Calculated properties

At the r2SCAN level, tetragonal ordered CdSe0.5Te0.5 (space group I-42d) shows a volume of the conventional unit cell of 510.4 Å³, a number of atoms in the cell of 16 and a volume per atom of 31.90 Å³.

According to r2SCAN, LaPdIn (space group P-62m) has a unit-cell volume (9 atoms) of 217.9 Å³.

According to r2SCAN, monoclinic Sn6S2PoTe3 (space group C2/m) has a unit cell volume (24 atoms) of 727.0 Å³.

According to MACE-MPA-0 (machine-learned potential), tetragonal CoTiNi2N (space group P4/mmm) has a conventional cell volume (5 atoms) of 54.49 Å³.